Calculated properties

crystal  symmetry  theory  result
AsBa2Bi3Pd4  P-4m2  r2SCAN+rVV10  field gradient Vzz (Ba) -0.76 ×10²¹ V/m²; field gradient's asymmetry (Ba) 0.18; quadrupole coupling size (Ba) 4.34 MHz; highest NQR line (Ba) 2.18 MHz; field gradient Vzz (As) -10.9 ×10²¹ V/m²; field gradient's asymmetry (As) 0.00
AlAuSe2  I-42m  r2SCAN+rVV10  field gradient Vzz (Al) 0.59 ×10²¹ V/m²; field gradient's asymmetry (Al) 0.00; quadrupole coupling size (Al) 2.09 MHz; highest NQR line (Al) 0.626 MHz; field gradient Vzz (Se) -11.1 ×10²¹ V/m²; field gradient's asymmetry (Se) 0.35
C17H12Br2N4O2S  P-1  r2SCAN+rVV10  field gradient Vzz (S) 18.7 ×10²¹ V/m²; field gradient's asymmetry (S) 0.93; quadrupole coupling size (S) 31.4 MHz; highest NQR line (S) 17.8 MHz
Br3K5O2Rb2  I4/mmm  r2SCAN+rVV10  field gradient Vzz (Rb) -9.44 ×10²¹ V/m²; field gradient's asymmetry (Rb) 0.00; quadrupole coupling size (Rb) 30.5 MHz; highest NQR line (Rb) 15.2 MHz; field gradient Vzz (O) 0.33 ×10²¹ V/m²; field gradient's asymmetry (O) 0.00
InRh3Zr2  P-3m1  DFT-r2SCAN  field gradient Vzz (In) 0.13 ×10²¹ V/m²; field gradient's asymmetry (In) 0.00; quadrupole coupling size (In) 2.37 MHz; highest NQR line (In) 0.394 MHz
Ir5SiTi2  Pbam  DFT-r2SCAN  field gradient Vzz (Ti) -1.20 ×10²¹ V/m²; field gradient's asymmetry (Ti) 0.24; quadrupole coupling size (Ti) 7.18 MHz; highest NQR line (Ti) 1.53 MHz; field gradient Vzz (Si) 3.02 ×10²¹ V/m²; field gradient's asymmetry (Si) 0.88
Br5Ca2Cs3I2  I4/mmm  r2SCAN+rVV10  field gradient Vzz (Ca) 0.088 ×10²¹ V/m²; field gradient's asymmetry (Ca) 0.00; quadrupole coupling size (Ca) 0.087 MHz; highest NQR line (Ca) 0.019 MHz; field gradient Vzz (I) 6.17 ×10²¹ V/m²; field gradient's asymmetry (I) 0.00
Ba2F2Se3V  Pnma  DFT-r2SCAN  field gradient Vzz (Ba) 3.45 ×10²¹ V/m²; field gradient's asymmetry (Ba) 0.07; quadrupole coupling size (Ba) 19.7 MHz; highest NQR line (Ba) 9.85 MHz; field gradient Vzz (V) -1.84 ×10²¹ V/m²; field gradient's asymmetry (V) 0.73
C16H13IN2O  P-1  r2SCAN+rVV10  field gradient Vzz (O) 16.1 ×10²¹ V/m²; field gradient's asymmetry (O) 0.82; quadrupole coupling size (O) 9.99 MHz; highest NQR line (O) 2.72 MHz; field gradient Vzz (I) 107 ×10²¹ V/m²; field gradient's asymmetry (I) 0.06
ReTeSCl4  I-4  r2SCAN+rVV10  field gradient Vzz (S) -5.95 ×10²¹ V/m²; field gradient's asymmetry (S) 0.15; quadrupole coupling size (S) 9.98 MHz; highest NQR line (S) 5.01 MHz
Ag8GeTe6  P1  r2SCAN+rVV10  field gradient Vzz (Ge) -2.58 ×10²¹ V/m²; field gradient's asymmetry (Ge) 0.56; quadrupole coupling size (Ge) 12.2 MHz; highest NQR line (Ge) 1.98 MHz
K3TbY2S6  C2/m  r2SCAN+rVV10  field gradient Vzz (Y) 1.89 ×10²¹ V/m²; field gradient's asymmetry (Y) 0.00